Simulation summary

Q: What does strained cells' stresses (r2SCAN+rVV10) give for Zn2SiSe4 (I-4) (temperature: 600, bands: hse06, carriers: holes, doping: 19)?
A: The longitudinal elastic stiffness given to AMSET is 89 GPa.

Q: What does strained cells' stresses (r2SCAN+rVV10) give for GaZn2AgSe2S2 (Cm)?
A: The longitudinal elastic stiffness given to AMSET is 98 GPa.

Task: estimate the strained cells' stresses (r2SCAN+rVV10) result for InMg2AgSe4 (Cm).
Answer: longitudinal elastic stiffness given to AMSET 66 GPa